Crystal	Symmetry	System	Method	Remark	Result
baddeleyite (ZrO2)	-	(Sr_Zr + Sr_Zr) complex	PBE0	the host may rearrange around Sr_Zr–Sr_Zr(0); the host may rearrange around Sr_Zr(0)	complex binding energy for Sr_Zr⁰ + Sr_Zr⁰ -> (Sr_Zr-Sr_Zr)⁰ (isolated defects minus complex) 1.41 eV
orthorhombic HfO2	#29	(Sc_Hf + Sc_Hf) complex	HSE	the host may rearrange around Sc_Hf–Sc_Hf(+1); the host may rearrange around Sc_Hf(+1)	complex binding energy for Fermi level at the host's own trapped hole's level (isolated defects minus complex) 0.86 eV
beta-Si3N4	#176	(C_Si + B_Si) complex	HSE	some electrons of B_Si–C_Si(-4) may be the host's own; B_Si–C_Si(-4) may not be converged	complex binding energy for B_Si¹⁻ + C_Si³⁻ -> (B_Si-C_Si)⁴⁻ (isolated defects minus complex) -0.69 eV
beta-Ga2O3	#12	(V_Ga + Ti_Ga) complex	HSE	v_Ga can rearrange into a lower defect	complex binding energy for Ti_Ga¹⁺ + V_Ga⁰ -> (Ti_Ga-V_Ga)¹⁺ (isolated defects minus complex) 0.11 eV; complex binding energy for Ti_Ga¹⁺ + V_Ga¹⁻ -> (Ti_Ga-V_Ga)⁰ (isolated defects minus complex) 0.85 eV; complex binding energy for Ti_Ga¹⁺ + V_Ga³⁻ -> (Ti_Ga-V_Ga)²⁻ (isolated defects minus complex) 1.66 eV